Simulation summary

According to MACE-MPA-0 (machine-learned potential), PdNi8CuSn2 (P3m1) (remark: without LO-TO splitting) has a top optical phonon of 221 cm⁻¹.